DFT results

Calculations on orthorhombic ZrSi3C4 (space group Amm2) with LC-ωPBE yield a calculated electronic band gap of 6.59 eV.
With r2SCAN, we obtain for Ta3Ni4 (space group I4/mmm) a calculated electronic band gap of 0.00 eV.
With HSE06, we obtain for tetragonal Cu2BaAs2 (space group P4/nmm) (+3.6% shear strain between [001] and [100]) a calculated electronic band gap of 0.00 eV.
With r2SCAN, we obtain for ScB (space group P3m1) a calculated electronic band gap of 0.00 eV.
Calculations on tetragonal CSe2 (carbon diselenide) (space group P42/mnm) with HSE06+D3 yield a calculated electronic band gap of 3.25 eV.
With SCAN, we obtain for rhombohedral Ni2InTiO6 (space group R3) a calculated electronic band gap of 0.00 eV.
Calculations on monoclinic Ni6VTiSc4 (space group C2/m) with vdW-DF-C09 yield a calculated electronic band gap of 0.00 eV.
Calculations on monoclinic NpNa5O6 (space group C2/m) with HSE06 yield a calculated electronic band gap of 3.25 eV.
With HSE06, we obtain for TlCoMnCl6 (space group P1) a calculated electronic band gap of 1.08 eV.
With r2SCAN, we obtain for trigonal AlCu4Sr2Si (space group P-3m1) a calculated electronic band gap of 0.00 eV.
With HSE06, we obtain for monoclinic ordered Rb0.5Na0.5ZnBr3 (space group C2/c) a calculated electronic band gap of 4.69 eV.
Calculations on InGa2PSb2 (space group P3m1) (at 2 GPa) with r2SCAN+SOC yield a calculated electronic band gap of 0.00 eV.
With PBEsol, we obtain for orthorhombic ZnBa2O3 (space group Immm) a calculated electronic band gap of 0.83 eV.
With LDA (VWN), we obtain for rhombohedral ordered Sc0.5In0.5N (space group R-3m) (at 8 GPa) a calculated electronic band gap of 1.81 eV.
Calculations on orthorhombic Hf2Si (dihafnium silicide) (space group Fddd) with HSE06 yield a calculated electronic band gap of 0.00 eV.
With GW (G₀W₀@r2SCAN), we obtain for triclinic CuLiMgGeSTe3 (space group P1) a calculated electronic band gap of 1.40 eV.